Formula & Symmetry & Functional & Result \\
\hline
tetragonal Cu2InAlSe4 & I-42m, #121 & PET-OMat-S (machine-learned potential) & volume of the conventional unit cell 378.6 Å³; number of atoms in the cell 16 \\
Pt3NiGe2Si2 & Pm & GGA-PBEsol & volume of the conventional unit cell (Z = 2) 237.7 Å³ \\
tetragonal MgBi2O6 & P-42_1m, #113 & SOGGA & volume of the conventional unit cell 235.9 Å³; number of atoms in the cell 18 \\
trigonal Tl2InBr2Cl & P-3m1, #164 & r²SCAN+rVV10 & volume of the conventional unit cell (6 atoms) 176.9 Å³; volume per atom 29.48 Å³ \\
trigonal Nb5W4 & P-3m1, #164 & r²SCAN & volume of the conventional unit cell 151.7 Å³; number of atoms in the cell 9 \\
tetragonal YLu5Ru4Ni2 & I4/mmm, #139 & PET-OMat-S (machine-learned potential) & volume of the conventional unit cell (24 atoms) 443.2 Å³; volume per atom 18.47 Å³ \\
Pt5PdS12 & C2/m & r²SCAN+D3(BJ) & volume of the conventional unit cell (Z = 2) 687.2 Å³ \\
cubic TiTa6W & Pm-3, #200 & r²SCAN+rVV10 & volume of the conventional unit cell 141.9 Å³; number of formula units Z 1 \\